Computed values

| formula | symmetry | system | method | Sommerfeld coefficient γ [mJ/(mol K²)] |
|---|---|---|---|---|
| Co3Rh | Pm-3m | lattice fixed to that of Ir3Rh | PBEsol+DMFT | 228.96 |
| AgNi8 | I4/mmm | - | PBEsol+DMFT | 204.21 |
| Ag2PdSn | P4/mmm | - | PBEsol+DMFT | 3.320 |
| Ta2MoSe2Te4 | P3m1 | - | PBEsol+DMFT | 20.619 |
| Ga2TiZr2 | P4/mbm | (100) face, slab thickness = 7.0 Å | PBEsol+DMFT | 28.530 |
| AlCo2Nb2 | C2/m | - | PBEsol+DMFT | 15.050 |
| Pt4Ni | I4/m | (110) surface, 8.6 Å film | PBEsol+DMFT | 35.835 |
| Co5Pt4 | I4/mmm | - | PBEsol+DMFT | 188.01 |
| FeCoC | P2/m | 1 + 1 superlattice | PBEsol+DMFT | 18.357 |
| VAl2Fe | Fmmm | - | PBEsol+DMFT | 50.68 |
| CoHf2Sn | P21/m | (100) face, slab thickness = 5.4 Å | PBEsol+DMFT | 6.684 |
| SiTiZr | P4/nmm | - | PBEsol+DMFT | 7.875 |